r2SCAN+U gives Rb2NaCu2F7 (I4/mmm) a Vzz(Rb) of -0.63 ×10²¹ V/m², a Rb-site field-gradient asymmetry parameter of 0.00, a magnitude of the Rb quadrupole coupling constant of 2.03 MHz, a Rb NQR frequency ν_NQR (highest line) of 1.02 MHz, a Vzz(Na) of 0.068 ×10²¹ V/m² and a Na-site field-gradient asymmetry parameter of 0.00. r2SCAN+U+rVV10 gives rhombohedral Br₈GeMn₃ (R3̄m) a Vzz(Mn) of 0.49 ×10²¹ V/m², a Mn-site field-gradient asymmetry parameter of 0.83, a magnitude of the Mn quadrupole coupling constant of 3.90 MHz, a Mn NQR frequency ν_NQR (highest line) of 1.06 MHz, a Vzz(Ge) of 0.72 ×10²¹ V/m² and a Ge-site field-gradient asymmetry parameter of 0.00. r2SCAN predicts that ScPdCuSi2 (I-4m2) has a Vzz(Sc) of 0.97 ×10²¹ V/m², a Sc-site field-gradient asymmetry parameter of 0.00, a magnitude of the Sc quadrupole coupling constant of 5.18 MHz, a Sc NQR frequency ν_NQR (highest line) of 1.11 MHz, a Vzz(Pd) of -0.96 ×10²¹ V/m² and a Pd-site field-gradient asymmetry parameter of 0.00. r2SCAN predicts that Ca3Mg2In4 (C2/m) has a Vzz(Mg) of 2.20 ×10²¹ V/m², a Mg-site field-gradient asymmetry parameter of 0.07, a magnitude of the Mg quadrupole coupling constant of 10.6 MHz and a Mg NQR frequency ν_NQR (highest line) of 3.17 MHz. r2SCAN+rVV10 gives hexagonal Bi₂La₆Mn (P6̄2m) a Vzz(Mn) of 0.76 ×10²¹ V/m², a Mn-site field-gradient asymmetry parameter of 0.00, a magnitude of the Mn quadrupole coupling constant of 6.09 MHz, a Mn NQR frequency ν_NQR (highest line) of 1.83 MHz, a Vzz(Bi) of 3.39 ×10²¹ V/m² and a Bi-site field-gradient asymmetry parameter of 0.00. r2SCAN+rVV10 predicts that rhombohedral AsBaBrYb (R3m) has a Vzz(Ba) of -0.53 ×10²¹ V/m², a Ba-site field-gradient asymmetry parameter of 0.00, a magnitude of the Ba quadrupole coupling constant of 3.05 MHz, a Ba NQR frequency ν_NQR (highest line) of 1.52 MHz, a Vzz(As) of 2.74 ×10²¹ V/m² and an As-site field-gradient asymmetry parameter of 0.00. r2SCAN+U+rVV10 predicts that rhombohedral Cl₃Cr has a Vzz(Cr) of 0.27 ×10²¹ V/m², a Cr-site field-gradient asymmetry parameter of 0.00, a magnitude of the Cr quadrupole coupling constant of 0.980 MHz, a Cr NQR frequency ν_NQR (highest line) of 0.490 MHz, a Vzz(Cl) of -13.1 ×10²¹ V/m² and a Cl-site field-gradient asymmetry parameter of 0.35. r2SCAN gives monoclinic Co₄Nb₂Zn₃ (C2/m) a Vzz(Nb) of 2.25 ×10²¹ V/m², a Nb-site field-gradient asymmetry parameter of 0.43, a magnitude of the Nb quadrupole coupling constant of 17.4 MHz and a Nb NQR frequency ν_NQR (highest line) of 2.85 MHz. r2SCAN gives tetragonal Pt₂Sn (I4/mmm) a Vzz(Sn) of -10.2 ×10²¹ V/m² and a Sn-site field-gradient asymmetry parameter of 0.00. r2SCAN predicts that monoclinic Na₃AsSO₃·7H₂O (P2₁) has a Vzz(As) of 1.92 ×10²¹ V/m², an As-site field-gradient asymmetry parameter of 0.19, a magnitude of the As quadrupole coupling constant of 14.4 MHz, an As NQR frequency ν_NQR (highest line) of 7.25 MHz, a Vzz(S) of 20.9 ×10²¹ V/m² and a S-site field-gradient asymmetry parameter of 0.02. r2SCAN gives cubic EuInPt₄ (F4̄3m) a Vzz(Eu) of 0.00 ×10²¹ V/m² and a Vzz(In) of 0.00 ×10²¹ V/m². r2SCAN predicts that orthorhombic CrNi₂Rh₃ (Cmmm) has a Vzz(Cr) of -1.84 ×10²¹ V/m², a Cr-site field-gradient asymmetry parameter of 0.28, a magnitude of the Cr quadrupole coupling constant of 6.68 MHz and a Cr NQR frequency ν_NQR (highest line) of 3.38 MHz. r2SCAN gives Fr2TlF5 (P4/mmm) a Vzz(Fr) of 12.8 ×10²¹ V/m², a Fr-site field-gradient asymmetry parameter of 0.49, a Vzz(Tl) of 22.7 ×10²¹ V/m² and a Tl-site field-gradient asymmetry parameter of 0.00. r2SCAN+rVV10 gives monoclinic C₁₁H₁₁BrN₂O₂ (P2₁) a Vzz(Br) of 65.8 ×10²¹ V/m², a Br-site field-gradient asymmetry parameter of 0.06, a magnitude of the Br quadrupole coupling constant of 491 MHz and a Br NQR frequency ν_NQR (highest line) of 246 MHz. r2SCAN predicts that tetragonal MoNb₅Ru₂ (I4/mmm) has a Vzz(Mo) of -6.57 ×10²¹ V/m², a Mo-site field-gradient asymmetry parameter of 0.00, a magnitude of the Mo quadrupole coupling constant of 3.50 MHz, a Mo NQR frequency ν_NQR (highest line) of 1.05 MHz, a Vzz(Ru) of 7.70 ×10²¹ V/m² and a Ru-site field-gradient asymmetry parameter of 0.36. r2SCAN gives ThCr2Si2-type Co₂S₂Tl a Vzz(Tl) of -1.08 ×10²¹ V/m², a Tl-site field-gradient asymmetry parameter of 0.00, a Vzz(Co) of 1.85 ×10²¹ V/m², a Co-site field-gradient asymmetry parameter of 0.00, a magnitude of the Co quadrupole coupling constant of 18.7 MHz and a Co NQR frequency ν_NQR (highest line) of 4.02 MHz. r2SCAN predicts that AuCu3-type Sn₃Th (Pm3̄m) has a Vzz(Th) of 0.00 ×10²¹ V/m², a Vzz(Sn) of 20.8 ×10²¹ V/m² and a Sn-site field-gradient asymmetry parameter of 0.00. r2SCAN gives Sr2Ag (C2/m) a Vzz(Ag) of -3.81 ×10²¹ V/m² and an Ag-site field-gradient asymmetry parameter of 0.88. r2SCAN gives tetragonal Ag₄CaY₃ (P4/mmm) a Vzz(Ca) of -0.86 ×10²¹ V/m², a Ca-site field-gradient asymmetry parameter of 0.00, a magnitude of the Ca quadrupole coupling constant of 0.851 MHz and a Ca NQR frequency ν_NQR (highest line) of 0.182 MHz. r2SCAN predicts that tetragonal GaGeSn₂ (I4̄2d) has a Vzz(Ge) of 0.43 ×10²¹ V/m², a Ge-site field-gradient asymmetry parameter of 0.00, a magnitude of the Ge quadrupole coupling constant of 2.03 MHz and a Ge NQR frequency ν_NQR (highest line) of 0.338 MHz. r2SCAN+rVV10 gives Ba3P2S8 (R-3m) a Vzz(P) of -0.43 ×10²¹ V/m² and a P-site field-gradient asymmetry parameter of 0.00. r2SCAN predicts that ScFe6Si6 (P6/mmm) has a Vzz(Sc) of -0.09 ×10²¹ V/m², a Sc-site field-gradient asymmetry parameter of 0.00, a magnitude of the Sc quadrupole coupling constant of 0.502 MHz, a Sc NQR frequency ν_NQR (highest line) of 0.108 MHz, a Vzz(Fe) of -4.42 ×10²¹ V/m² and a Fe-site field-gradient asymmetry parameter of 0.49. r2SCAN predicts that rhombohedral AsO₁₂Y₆ (R3̄) has a Vzz(Y) of -9.45 ×10²¹ V/m², an Y-site field-gradient asymmetry parameter of 0.45, a Vzz(As) of 1.68 ×10²¹ V/m², an As-site field-gradient asymmetry parameter of 0.00, a magnitude of the As quadrupole coupling constant of 12.6 MHz and an As NQR frequency ν_NQR (highest line) of 6.31 MHz. r2SCAN+rVV10 gives monoclinic C₁₆H₁₃ClO₂ (P2₁) a Vzz(Cl) of 34.8 ×10²¹ V/m², a Cl-site field-gradient asymmetry parameter of 0.12, a magnitude of the Cl quadrupole coupling constant of 68.7 MHz and a Cl NQR frequency ν_NQR (highest line) of 34.5 MHz. r2SCAN+rVV10 gives triclinic C₁₂H₁₄Cl₂Te (P1̄) a Vzz(Te) of -65.5 ×10²¹ V/m² and a Te-site field-gradient asymmetry parameter of 0.65. r2SCAN+U gives tetragonal BiCuO₆Te (P4₂nm) a Vzz(Bi) of 15.1 ×10²¹ V/m², a Bi-site field-gradient asymmetry parameter of 0.81, a magnitude of the Bi quadrupole coupling constant of 154 MHz, a Bi NQR frequency ν_NQR (highest line) of 24.2 MHz, a Vzz(Cu) of 27.2 ×10²¹ V/m² and a Cu-site field-gradient asymmetry parameter of 0.13. r2SCAN+rVV10 predicts that tetragonal Au₂BaF₁₂ (P4̄m2) has a Vzz(Ba) of -3.12 ×10²¹ V/m², a Ba-site field-gradient asymmetry parameter of 0.00, a magnitude of the Ba quadrupole coupling constant of 17.8 MHz and a Ba NQR frequency ν_NQR (highest line) of 8.90 MHz. r2SCAN+rVV10 gives triclinic C₁₂H₁₂CuN₈ (P1̄) a Vzz(Cu) of -8.65 ×10²¹ V/m², a Cu-site field-gradient asymmetry parameter of 0.16, a magnitude of the Cu quadrupole coupling constant of 46.0 MHz and a Cu NQR frequency ν_NQR (highest line) of 23.1 MHz. r2SCAN gives orthorhombic Co₇Fe (Fmmm) a Vzz(Fe) of -0.59 ×10²¹ V/m² and a Fe-site field-gradient asymmetry parameter of 0.53. r2SCAN+U predicts that V2MoO6 (P42/mnm) has a Vzz(V) of 4.75 ×10²¹ V/m², a V-site field-gradient asymmetry parameter of 0.18, a magnitude of the V quadrupole coupling constant of 5.98 MHz, a V NQR frequency ν_NQR (highest line) of 1.28 MHz, a Vzz(Mo) of 3.59 ×10²¹ V/m² and a Mo-site field-gradient asymmetry parameter of 0.31. r2SCAN+rVV10 predicts that orthorhombic GaNOSn (Pca2₁) has a Vzz(O) of -8.16 ×10²¹ V/m², an O-site field-gradient asymmetry parameter of 0.33, a magnitude of the O quadrupole coupling constant of 5.05 MHz, an O NQR frequency ν_NQR (highest line) of 1.49 MHz, a Vzz(N) of -1.11 ×10²¹ V/m² and a N-site field-gradient asymmetry parameter of 0.22. r2SCAN+rVV10 predicts that monoclinic PaRhTe₂ (P2₁/m) has a Vzz(Rh) of 22.4 ×10²¹ V/m² and a Rh-site field-gradient asymmetry parameter of 0.25.